DFT results

Q: What does r2SCAN meta-GGA give for Ca1 F4 Sr1 (space group Pmn2₁)?
A: The unit cell volume is 163.1 Å³ and the number of formula units Z is 2.